DFT results

We ran DFT (r2SCAN) on rhombohedral Mg6PAs3 in No. 166 and found that its cell volume (hexagonal axes) is 687.2 Å³ and its number of atoms in the cell is 30.
We ran DFT (r2SCAN) on CaAg2Si in Cmcm and found that its unit cell volume (Z = 4) is 321.1 Å³.
When Sn3Ge2Si in I-4m2 is calculated with r²SCAN+D3(BJ), the volume of the unit cell is 335.1 Å³ and the number of formula units Z is 2.
When monoclinic SnZnAu2S3Te in No. 8 is calculated with DFT (PBEsol), the volume of the conventional unit cell is 382.3 Å³ and the number of atoms in the cell is 16.
We ran DFT (r2SCAN) on YScRh2Ga4 in Amm2 and found that its unit cell volume (16 atoms) is 276.5 Å³.
When RuRh4Al5 in P4/mmm is calculated with HSEsol, the cell volume (Z = 1) is 128.5 Å³.
We ran DFT (r2SCAN) on monoclinic Sn2Zn2Cu4SeS7 in No. 6 and found that its unit-cell volume is 323.4 Å³ and its number of atoms in the cell is 16.
When rhombohedral bismuth(III) telluride is calculated with vdW-DF-cx, the unit cell volume (hexagonal axes) is 509.1 Å³ and the number of formula units Z is 3.
When LiCu2Zn in P4/mmm is calculated with SevenNet-l3i5 (machine-learned potential), the unit cell volume (Z = 1) is 51.04 Å³.
When SrBiSe3 in C2/m is calculated with DFT (r2SCAN), the cell volume is 659.5 Å³, the number of atoms in the cell is 20 and the volume per atom is 32.98 Å³.
When orthorhombic Ga2Pb2S5 in No. 61 is calculated with DFT (r2SCAN), the unit cell volume is 1698 Å³ and the number of atoms in the cell is 72.
When monoclinic CrSi2O5 in No. 12 is calculated with r²SCAN+U+rVV10, the cell volume (32 atoms) is 464.0 Å³.
When hexagonal sodium fluoride (NaF) in No. 194 is calculated with DFT (PBE), the unit cell volume (4 atoms) is 62.42 Å³ and the volume per atom is 15.60 Å³.
When orthorhombic Lu3O4Br in No. 63 is calculated with DFT (r2SCAN), the unit cell volume (Z = 4) is 518.4 Å³.
When rhombohedral WSSe in No. 160 is calculated with r²SCAN+rVV10, the cell volume V (hexagonal axes) is 173.4 Å³ and the number of formula units Z is 3.
We ran DFT (PBEsol) on cubic ZrHf3C4 in No. 221 and found that its unit cell volume is 98.70 Å³, its number of formula units Z is 1 and its volume per atom is 12.34 Å³.